First-principles data

r2SCAN run on Sr2RhGa2 [C2/m] finished: interband imaginary permittivity ε″ at 3 eV = 6.5, interband imaginary permittivity ε″ at 5 eV = 2.8
r2SCAN run on triclinic In3Ga2Sn3 [P-1, No. 2] finished: interband imaginary permittivity ε″ at 3 eV = 9.9, interband imaginary permittivity ε″ at 5 eV = 2.0
r2SCAN run on hexagonal Sc5Ga3 [P63/mcm, No. 193] finished: interband imaginary permittivity ε″ at 0.5 eV = 63, interband imaginary permittivity ε″ at 0.75 eV = 38, interband imaginary permittivity ε″ at 1 eV = 28, interband imaginary permittivity ε″ at 1.25 eV = 26, interband imaginary permittivity ε″ at 1.5 eV = 24, interband imaginary permittivity ε″ at 2 eV = 15
r2SCAN run on Ti2FePd [P4/mmm] finished: interband imaginary permittivity ε″ at 3 eV = 17, interband imaginary permittivity ε″ at 5 eV = 12
r2SCAN run on tetragonal Sc4PtAg3 [P4/mmm, No. 123] finished: interband imaginary permittivity ε″ at 3 eV = 6.8, interband imaginary permittivity ε″ at 5 eV = 7.9
r2SCAN+rVV10 run on trigonal La3PTe2 [P-3m1, No. 164] finished: interband imaginary permittivity ε″ at 0.5 eV = 18, interband imaginary permittivity ε″ at 0.75 eV = 4.2, interband imaginary permittivity ε″ at 1 eV = 2.0, interband imaginary permittivity ε″ at 1.25 eV = 1.4, interband imaginary permittivity ε″ at 1.5 eV = 1.8, interband imaginary permittivity ε″ at 2 eV = 1.9
r2SCAN run on orthorhombic Sc2Mg3Ni2 [Cmmm, No. 65] finished: interband imaginary permittivity ε″ at 0.5 eV = 57, interband imaginary permittivity ε″ at 0.75 eV = 44, interband imaginary permittivity ε″ at 1 eV = 48, interband imaginary permittivity ε″ at 1.25 eV = 39, interband imaginary permittivity ε″ at 1.5 eV = 26, interband imaginary permittivity ε″ at 2 eV = 21
r2SCAN run on Y4PtGe8 [Pmm2] finished: interband imaginary permittivity ε″ at 0.5 eV = 55, interband imaginary permittivity ε″ at 0.75 eV = 41, interband imaginary permittivity ε″ at 1 eV = 27, interband imaginary permittivity ε″ at 1.25 eV = 22, interband imaginary permittivity ε″ at 1.5 eV = 20, interband imaginary permittivity ε″ at 2 eV = 19
r2SCAN run on CaMg2Al2 [I4/mmm] finished: interband imaginary permittivity ε″ at 0.5 eV = 20, interband imaginary permittivity ε″ at 0.75 eV = 17, interband imaginary permittivity ε″ at 1 eV = 33, interband imaginary permittivity ε″ at 1.25 eV = 23, interband imaginary permittivity ε″ at 1.5 eV = 34, interband imaginary permittivity ε″ at 2 eV = 13
r2SCAN run on orthorhombic Rh5Ge3 [Pbam, No. 55] finished: interband imaginary permittivity ε″ at 0.5 eV = 56, interband imaginary permittivity ε″ at 0.75 eV = 44, interband imaginary permittivity ε″ at 1 eV = 35, interband imaginary permittivity ε″ at 1.25 eV = 33, interband imaginary permittivity ε″ at 1.5 eV = 31, interband imaginary permittivity ε″ at 2 eV = 26
r2SCAN run on VNiPt [Pmmn] finished: interband imaginary permittivity ε″ at 0.5 eV = 41, interband imaginary permittivity ε″ at 0.75 eV = 35, interband imaginary permittivity ε″ at 1 eV = 32, interband imaginary permittivity ε″ at 1.25 eV = 39, interband imaginary permittivity ε″ at 1.5 eV = 38, interband imaginary permittivity ε″ at 2 eV = 35
r2SCAN run on monoclinic LaIrZn11 [C2/m, No. 12] finished: interband imaginary permittivity ε″ at 3 eV = 15, interband imaginary permittivity ε″ at 5 eV = 7.3
r2SCAN run on Zr2Si2TeS [P4mm] finished: interband imaginary permittivity ε″ at 3 eV = 12, interband imaginary permittivity ε″ at 5 eV = 13
r2SCAN run on Ti2Nb3Ru [P63/mmc] finished: interband imaginary permittivity ε″ at 0.5 eV = 76, interband imaginary permittivity ε″ at 0.75 eV = 67, interband imaginary permittivity ε″ at 1 eV = 63, interband imaginary permittivity ε″ at 1.25 eV = 62, interband imaginary permittivity ε″ at 1.5 eV = 49, interband imaginary permittivity ε″ at 2 eV = 24
r2SCAN run on rhombohedral La6RuIr2Pt [R3, No. 146] finished: interband imaginary permittivity ε″ at 0.5 eV = 45, interband imaginary permittivity ε″ at 0.75 eV = 33, interband imaginary permittivity ε″ at 1 eV = 30, interband imaginary permittivity ε″ at 1.25 eV = 24, interband imaginary permittivity ε″ at 1.5 eV = 22, interband imaginary permittivity ε″ at 2 eV = 18
r2SCAN run on orthorhombic Ti2Nb5Rh [Pbam, No. 55] finished: interband imaginary permittivity ε″ at 0.5 eV = 126, interband imaginary permittivity ε″ at 0.75 eV = 73, interband imaginary permittivity ε″ at 1 eV = 50, interband imaginary permittivity ε″ at 1.25 eV = 40, interband imaginary permittivity ε″ at 1.5 eV = 33, interband imaginary permittivity ε″ at 2 eV = 23
r2SCAN run on hexagonal Zr4AgC3 [P63/mmc, No. 194] finished: interband imaginary permittivity ε″ at 3 eV = 13, interband imaginary permittivity ε″ at 5 eV = 8.1
r2SCAN run on Ti2MnIr2AgAl2 [P-4m2] finished: interband imaginary permittivity ε″ at 0.5 eV = 31, interband imaginary permittivity ε″ at 0.75 eV = 29, interband imaginary permittivity ε″ at 1 eV = 17, interband imaginary permittivity ε″ at 1.25 eV = 19, interband imaginary permittivity ε″ at 1.5 eV = 20, interband imaginary permittivity ε″ at 2 eV = 21
r2SCAN run on CaYMgAl [F-43m] finished: interband imaginary permittivity ε″ at 3 eV = 13, interband imaginary permittivity ε″ at 5 eV = 3.4
r2SCAN run on tetragonal Cs2KAg2F7 [I4/mmm, No. 139] finished: interband imaginary permittivity ε″ at 0.5 eV = 7.5, interband imaginary permittivity ε″ at 0.75 eV = 16, interband imaginary permittivity ε″ at 1 eV = 6.8, interband imaginary permittivity ε″ at 1.25 eV = 3.6, interband imaginary permittivity ε″ at 1.5 eV = 0.97, interband imaginary permittivity ε″ at 2 eV = 0.42
r2SCAN run on orthorhombic CaPt2AuO6 [Cmmm, No. 65] finished: interband imaginary permittivity ε″ at 0.5 eV = 5.4, interband imaginary permittivity ε″ at 0.75 eV = 2.4, interband imaginary permittivity ε″ at 1 eV = 0.45, interband imaginary permittivity ε″ at 1.25 eV = 0.72, interband imaginary permittivity ε″ at 1.5 eV = 0.97, interband imaginary permittivity ε″ at 2 eV = 2.8
r2SCAN run on orthorhombic NbIr6Al5 [Immm, No. 71] finished: interband imaginary permittivity ε″ at 0.5 eV = 20, interband imaginary permittivity ε″ at 0.75 eV = 25, interband imaginary permittivity ε″ at 1 eV = 23, interband imaginary permittivity ε″ at 1.25 eV = 19, interband imaginary permittivity ε″ at 1.5 eV = 18, interband imaginary permittivity ε″ at 2 eV = 16
r2SCAN run on rhombohedral AgCo3Pd2Se8 [R3m, No. 160] finished: interband imaginary permittivity ε″ at 0.5 eV = 20, interband imaginary permittivity ε″ at 0.75 eV = 32, interband imaginary permittivity ε″ at 1 eV = 17, interband imaginary permittivity ε″ at 1.25 eV = 20, interband imaginary permittivity ε″ at 1.5 eV = 19, interband imaginary permittivity ε″ at 2 eV = 18
r2SCAN run on tetragonal LaScMg6 [P4/mmm, No. 123] finished: interband imaginary permittivity ε″ at 0.5 eV = 77, interband imaginary permittivity ε″ at 0.75 eV = 51, interband imaginary permittivity ε″ at 1 eV = 28, interband imaginary permittivity ε″ at 1.25 eV = 21, interband imaginary permittivity ε″ at 1.5 eV = 20, interband imaginary permittivity ε″ at 2 eV = 15
r2SCAN run on Sc4NiAu3 [P4/mmm] finished: interband imaginary permittivity ε″ at 3 eV = 7.6, interband imaginary permittivity ε″ at 5 eV = 8.5
r2SCAN run on tetragonal La2Pd3CuSi4 [P-4m2, No. 115] finished: interband imaginary permittivity ε″ at 0.5 eV = 53, interband imaginary permittivity ε″ at 0.75 eV = 38, interband imaginary permittivity ε″ at 1 eV = 23, interband imaginary permittivity ε″ at 1.25 eV = 20, interband imaginary permittivity ε″ at 1.5 eV = 15, interband imaginary permittivity ε″ at 2 eV = 14
r2SCAN run on YRhGa [Pnma] finished: interband imaginary permittivity ε″ at 0.5 eV = 40, interband imaginary permittivity ε″ at 0.75 eV = 41, interband imaginary permittivity ε″ at 1 eV = 30, interband imaginary permittivity ε″ at 1.25 eV = 26, interband imaginary permittivity ε″ at 1.5 eV = 21, interband imaginary permittivity ε″ at 2 eV = 17
r2SCAN run on Sc4Au3Ge [R-3m] finished: interband imaginary permittivity ε″ at 3 eV = 13, interband imaginary permittivity ε″ at 5 eV = 10
r2SCAN run on tetragonal Sc4Mg5Hf [P4/mmm, No. 123] finished: interband imaginary permittivity ε″ at 0.5 eV = 42, interband imaginary permittivity ε″ at 0.75 eV = 25, interband imaginary permittivity ε″ at 1 eV = 19, interband imaginary permittivity ε″ at 1.25 eV = 22, interband imaginary permittivity ε″ at 1.5 eV = 23, interband imaginary permittivity ε″ at 2 eV = 20
r2SCAN run on tetragonal TbTiSi [P4/nmm, No. 129] finished: interband imaginary permittivity ε″ at 0.5 eV = 27, interband imaginary permittivity ε″ at 0.75 eV = 22, interband imaginary permittivity ε″ at 1 eV = 21, interband imaginary permittivity ε″ at 1.25 eV = 22, interband imaginary permittivity ε″ at 1.5 eV = 15, interband imaginary permittivity ε″ at 2 eV = 18
r2SCAN run on Ta3Rh4Cu [Pmma] finished: interband imaginary permittivity ε″ at 3 eV = 20, interband imaginary permittivity ε″ at 5 eV = 13
r2SCAN run on tetragonal Sc4Ge2C [I4/mmm, No. 139] finished: interband imaginary permittivity ε″ at 0.5 eV = 21, interband imaginary permittivity ε″ at 0.75 eV = 24, interband imaginary permittivity ε″ at 1 eV = 18, interband imaginary permittivity ε″ at 1.25 eV = 16, interband imaginary permittivity ε″ at 1.5 eV = 17, interband imaginary permittivity ε″ at 2 eV = 19